Computed values

Calculations on Mg2Ni4AsP3 [Amm2] with r2SCAN yield a K$_{0}$ of 133 GPa.
Calculations on NbW$_{2}$MoSi$_{8}$ [No. 65] with r2SCAN+SOC yield a N(E) within ~0.4 eV of E$_{F}$ of 0.203 states/eV per atom.
With r2SCAN, we obtain for BaPt4Au8 [I4/mmm] an unscreened Drude plasma frequency ħω_p of 4.37 eV, a minimum principal-axis bare plasma energy ħω_p,min of 4.22 eV, a quasi-static Q$_{LSPR}$ (−ε$_{1}$/ε$_{2}$) at 633 nm of 0.25, a total solar absorptance of an opaque surface of 40 %, a T$_{vis}$ of a 10 nm film of 31 % and a hyperbolic bandwidth of 0.00 eV.
With r2SCAN, we obtain for YbPo [No. 225] a phonon mean free path at 50% cumulative lattice thermal conductivity at 300 K (BTE, r2SCAN) of 30.1 nm, a 4-phonon to total scattering rate ratio for heat-carrying modes (phonon BTE, r2SCAN, 300 K) of 22.5 % and a lattice thermal conductivity enhancement on isotopic purification at 300 K (r2SCAN) of 0.48 %.
With r2SCAN, we obtain for Mn2CrSe4 [P-1] a per-atom electron population of the occupied Mn(3d) states of 5.3, a DOS-weighted average of E − E$_{F}$ over occupied Mn 3d states of -3.33 eV, a per-atom electron population of the occupied Cr(3d) states of 4.8, a DOS-weighted average of E − E$_{F}$ over occupied Cr 3d states of -2.60 eV, a per-atom electron population of the occupied Se(4p) states of 4.7 and a DOS-weighted average of E − E$_{F}$ over occupied Se 4p states of -3.30 eV.
Calculations on La$_{6}$Ge$_{2}$Sb$_{3}$Te [No. 12] with r2SCAN+rVV10 yield a formation energy per atom of -1.36 eV per atom.
With r2SCAN with HSE06 band edges, we obtain for a Cl-for-O substitution (ClO) in rhodium(III) oxide [No. 60] (site 8d at 0.15 0.11 0.39, in the growth that favours it most) (remark: further charges may be stable) an E$_{form}$ (E$_{F}$ at midgap) of 2.44 eV.
Calculations on LuFeC$_{2}$ [No. 38] (double counting: fixed, bands: r2scan, kelvin: 600) with r2SCAN+DMFT at 600 K with a fixed double counting, paramagnetic yield a DMFT-calculated electronic gap of the paramagnet of 0.0 eV, a m*/m$_{band}$ (DMFT) of 1.48, a DMFT-calculated electronic heat capacity coefficient per f.u. of 11.9 mJ/(mol K²), a largest long-lived local moment along one axis in paramagnetic DMFT of 0.44 Bohr magnetons and a largest equal-time local moment along one axis in DMFT of 1.75 Bohr magnetons.